Computed values

Within DFT (r2SCAN), ErAgSn intermetallic in P6_3mc is found to have an E_form of -0.64 eV/atom.

Within r2SCAN+rVV10, olivine-structured BeAl2O4 (100) with a Ta (110) overlayer (remark: this method failed a lab check: a work of adhesion's change between two substrates) is found to have an ideal work of separation of 2.01 J m⁻², an effective work of adhesion min(W_sep, 2γ_metal) of 2.01 J m⁻² and a θc of 107 °.

cesium strontium bismuth oxide (CsSr2BiO5) in Immm was studied in r2SCAN with spin–orbit coupling, where its SOC-corrected r2SCAN band gap equals 1.82 eV.

Within DFT (r2SCAN), HoBiCd2O6 in R3 is found to have an E_form of -1.85 eV/atom.

ZrFeZn4 in F-43m was studied in hybrid DFT (HSE06), where its calculated bandgap equals 0.00 eV.

Within DFT (r2SCAN), Ta2Rh2In intermetallic in I4/mmm (remark: metallic, and in good metals electrons carry most of the heat) is found to have a B/G ratio of 3.86, a speed of sound (longitudinal) of 4.30 km/s, a transverse sound velocity of 1.89 km/s, a mean sound velocity vm of 2.13 km/s, a Debye temperature (ΘD) of 247 K and a κph,min of 0.68 W/(m·K).

Within DFT-PBEsol, Ru4Pt intermetallic in Immm (on the lattice of Ru4Ni) is found to have a density of states within about 0.2 eV of the Fermi energy of 0.800 states/eV per atom.

Within DFT (r2SCAN), Ca2(HF)2(AsF6)(HF2)2F in P4_322 is found to have a Ca-site Vzz of 2.53 ×10²¹ V/m², an EFG asymmetry parameter η at the Ca site of 0.48, an unsigned quadrupole coupling constant (QCC) of Ca of 2.49 MHz, a position of the highest-frequency peak in the calcium NQR spectrum of 0.521 MHz, an As-site Vzz of -1.45 ×10²¹ V/m² and an EFG asymmetry parameter η at the As site of 0.73.